YIn2Ga3O9 in P63cm, No. 185 was studied in DFT (r2SCAN), where its magnetic moment per formula unit equals 0.00 μB.